Computed values

crystal	functional	remark	result
Im-3m Fe(110) on F-43m ZnTe(110)	r²SCAN+rVV10	this method failed a lab check: work of separation	work of separation 1.75 J/m²
NbC(100)/TiAl(001)	r²SCAN+rVV10	-	work of separation 4.19 J/m²; shortest distance across 2.12 Å; contact potential -0.992 eV
BaO2H2(001)/AgAuF4(112)	r²SCAN+rVV10	-	work of separation 0.79 J/m²; shortest distance across 2.26 Å; interface dipole -2.19 eV
PbS(100)/cubic SrZrO3(100)	r²SCAN+rVV10	-	work of separation 1.25 J/m²; shortest distance across 2.71 Å; interface dipole 0.580 eV
cubic ZrO2(110)/SrMg2As2(10-11)	r²SCAN+rVV10	-	work of separation 0.95 J/m²; shortest distance across 1.95 Å; interface dipole -0.26 eV
SrZnF4(001)/Si(100)	r²SCAN+rVV10	-	work of separation 1.17 J/m²; shortest distance across 1.66 Å; interface dipole -0.760 eV
CaO(100)/ZnO(10-10)	r²SCAN+rVV10	-	work of separation 1.28 J/m²; shortest distance across 2.02 Å; interface dipole -1.86 eV
HfSiO4(100)/NbRuSb(110)	r²SCAN+rVV10	-	work of separation 1.77 J/m²; shortest distance across 2.04 Å; interface dipole 0.0478 eV
LaZn5(0001)/cubic ZnS(110)	r²SCAN+rVV10	this method failed a lab check: work of separation	work of separation 1.03 J/m²
Im-3m Na(110) on Fm-3m Fe3Al(110)	r²SCAN+rVV10	-	work of separation 1.36 J/m²; shortest distance across 2.88 Å; contact potential -1.82 eV
Pnma SrY2O4(100) on P-3m1 Pd3P2S8(0001)	r²SCAN+rVV10	-	work of separation 0.20 J/m²; shortest distance across 2.55 Å; interface dipole -0.74 eV
BaHI(001)/SnS2(0001)	r²SCAN+rVV10	-	work of separation 0.186 J/m²; shortest distance across 3.70 Å; interface dipole 0.0407 eV
CaHI(001)/CaO2(001)	r²SCAN+rVV10	-	work of separation 0.252 J/m²; shortest distance across 3.07 Å; interface dipole 0.148 eV
Zr2Ni(211)/TaSi2(10-10)	r²SCAN+rVV10	-	work of separation 4.45 J/m²; shortest distance across 2.16 Å; contact potential 0.24 eV
Sr3P2O8(0001)/CoF2(101)	r²SCAN+rVV10	-	work of separation 0.51 J/m²; shortest distance across 2.63 Å; interface dipole -0.37 eV
Sb2Se3(100)/CaB2O4(001)	r²SCAN+rVV10	-	work of separation 0.23 J/m²; shortest distance across 2.79 Å; interface dipole 0.15 eV